r2SCAN run on TiZrS4 (Imma) finished: volume of the conventional unit cell = 522.8 Å³, number of formula units Z = 4
PBEsol run on TlLiKSb (R3m) finished: unit cell volume (hexagonal axes, 12 atoms) = 375.0 Å³
MACE-MPA-0 (machine-learned potential) run on rock-salt SrS (Fm-3m) finished: cell volume (8 atoms) = 222.7 Å³, volume per atom = 27.83 Å³
r2SCAN run on BeZrSi (P63/mmc) finished: cell volume (6 atoms) = 87.06 Å³, volume per atom = 14.51 Å³
SOGGA run on BiCuCa (P63mc) finished: cell volume V = 136.1 Å³, number of formula units Z = 2
optB88-vdW run on ReSnS3Se (P3m1) finished: unit cell volume = 259.1 Å³, number of atoms in the cell = 12, volume per atom = 21.59 Å³
r2SCAN run on CaKI3 (P4/mbm) finished: unit-cell volume (10 atoms) = 439.3 Å³
r2SCAN run on ScGeAsO6 (P312) finished: unit cell volume = 92.43 Å³, number of atoms in the cell = 9, volume per atom = 10.27 Å³
r2SCAN run on CaSr3O12 (C2) finished: volume of the conventional unit cell = 441.6 Å³, number of formula units Z = 2, volume per atom = 13.80 Å³
r2SCAN run on Zn2Co2Ge (P4/mbm) finished: conventional cell volume (10 atoms) = 132.1 Å³, volume per atom = 13.21 Å³
vdW-DF-C09 run on NbBiNa2O6 (R3) finished: unit cell volume (hexagonal axes) = 383.4 Å³, number of formula units Z = 3
r2SCAN run on Zn2LiGeO4 (I-42m) finished: unit cell volume (16 atoms) = 189.8 Å³, volume per atom = 11.86 Å³
r2SCAN run on Cu2InPSe4 (I-42m) finished: unit-cell volume = 382.4 Å³, number of formula units Z = 2
PET-OMat-S (machine-learned potential) run on Mn4SrBa3O12 (P-3m1) (remark: not the ground state) finished: volume of the conventional unit cell = 262.6 Å³, number of formula units Z = 1
r2SCAN run on Zr3SbN (Cmcm) finished: unit-cell volume (Z = 4) = 364.4 Å³, volume per atom = 18.22 Å³
r2SCAN run on Ta4CuC (Cm) finished: unit cell volume = 2329 Å³, number of formula units Z = 26
rSCAN run on PdPt6Mg (Fm-3m) finished: volume of the unit cell = 485.7 Å³, number of formula units Z = 4
MACE-MPA-0 (machine-learned potential) run on Ti2Zr3O10 (I4/mmm) finished: cell volume (30 atoms) = 320.1 Å³, volume per atom = 10.67 Å³
MACE-MPA-0 (machine-learned potential) run on Nb3TaLi3CsS12 (R-3) finished: volume of the unit cell (hexagonal axes, 60 atoms) = 1238 Å³
SevenNet-l3i5 (machine-learned potential) run on LaYAl2O6 (Pm) finished: volume of the unit cell (Z = 1) = 126.5 Å³
PBEsol run on Al2ScYO6 (R3) finished: cell volume (hexagonal axes, 30 atoms) = 317.2 Å³, volume per atom = 10.57 Å³
AM05 run on CaSr2BaSe3S (Pm) finished: cell volume V = 238.3 Å³, number of atoms in the cell = 8
r2SCAN run on AgCu7O4 (C2/m) finished: unit-cell volume (Z = 2) = 327.8 Å³, volume per atom = 13.66 Å³
RPBE run on Al2GaInO6 (R3) finished: unit-cell volume (hexagonal axes) = 312.0 Å³, number of formula units Z = 3
r2SCAN run on Cd2Ag3Rb (Cmcm) finished: unit-cell volume (24 atoms) = 621.6 Å³
r2SCAN run on ZnCaSrS3 (C2/c) finished: unit cell volume (Z = 4) = 561.3 Å³, volume per atom = 23.39 Å³
PBEsol run on ZrW3GeSi4 (Cm) finished: cell volume (18 atoms) = 266.6 Å³
PBEsol run on MoSc10N11 (C2/m) finished: unit cell volume = 479.2 Å³, number of atoms in the cell = 44
HSE06 run on Ga4InN5 (I-4m2) finished: unit cell volume = 242.3 Å³, number of formula units Z = 2, volume per atom = 12.12 Å³
PBEsol run on Ga4Ru3 (C2/m) finished: unit cell volume (Z = 2) = 226.4 Å³, volume per atom = 16.17 Å³
r2SCAN run on TaP (P63/mmc) finished: conventional cell volume = 62.75 Å³, number of formula units Z = 2, volume per atom = 15.69 Å³
GFN1-xTB (tight binding) run on Sn2Si3Ge5C10 (C2) finished: unit cell volume = 487.3 Å³, number of formula units Z = 2